Simulation summary

[DFT (r2SCAN)] YPd6Cu5 (#65): unit cell volume (Z = 2) = 345.4 Å³, volume per atom = 14.39 Å³
[DFT (LDA)] LiAsF6 (#148): unit cell volume (hexagonal axes) = 241.6 Å³, number of atoms in the cell = 24
[DFT (r2SCAN)] Ti6FeRu5 (#71): unit cell volume = 339.8 Å³, number of atoms in the cell = 24
[DFT (PBEsol)] BaCaCu2AsP (#12): unit cell volume = 498.7 Å³, number of formula units Z = 4
[SevenNet-l3i5 (machine-learned potential)] Sc3BC3 (#123): unit cell volume = 86.91 Å³, number of formula units Z = 1
[DFT (r2SCAN)] MnRuSn (#129): unit cell volume = 109.1 Å³, number of formula units Z = 2
[DFT (PBEsol)] Zr5AgSn3 (#193): unit cell volume (Z = 2) = 380.1 Å³
[r²SCAN+SOC] RuSi (#14): unit cell volume (Z = 4) = 103.5 Å³, volume per atom = 12.93 Å³
[DFT (PBEsol)] Mg2ZnHg3Se3Te3 (Cm): unit cell volume = 711.7 Å³, number of atoms in the cell = 24, volume per atom = 29.65 Å³
[r²SCAN+U] SrNi2(PO4)2·2H2O (C2/m): unit cell volume (Z = 2) = 361.8 Å³
[DFT (PBEsol)] InAl2P3 (#156): unit cell volume (6 atoms) = 132.0 Å³
[PET-OMat-S (machine-learned potential)] W2TeO9 (#8): unit cell volume (Z = 4) = 738.0 Å³
[DFT (PBEsol)] ZrTaC2 (#123): unit cell volume = 46.98 Å³, number of atoms in the cell = 4
[DFT (r2SCAN)] BaGe2S5 (#227): unit cell volume = 3416 Å³, number of atoms in the cell = 128
[DFT (PBEsol)] Li2HF (#12): unit cell volume (24 atoms) = 192.6 Å³, volume per atom = 8.024 Å³
[DFT (PBEsol)] Hg3Sn2Se5 (I4/mmm): unit cell volume (Z = 2) = 481.6 Å³
[DFT (r2SCAN)] Eu3MgSi2O8 (C2/c): unit cell volume = 712.9 Å³, number of formula units Z = 4
[DFT (PBEsol)] CdAuSn (P63/mmc): unit cell volume = 128.4 Å³, number of atoms in the cell = 6, volume per atom = 21.40 Å³
[DFT (r2SCAN)] KCr2F6 (Cmcm): unit cell volume = 488.5 Å³, number of atoms in the cell = 36
[DFT (LDA)] BaCu2In (#194): unit cell volume (8 atoms) = 187.9 Å³
[DFT (PBE)] YCo2B5C (#44): unit cell volume (18 atoms) = 157.7 Å³
[DFT (PBE)] Ta4IrB4 (#12): unit cell volume (Z = 2) = 212.0 Å³
[BEEF-vdW] Cd3Zn2Se4Te (#160): unit cell volume (hexagonal axes) = 875.2 Å³, number of atoms in the cell = 30
[r²SCANh] alpha-NbO2 (I41/a): unit cell volume = 1120 Å³, number of formula units Z = 32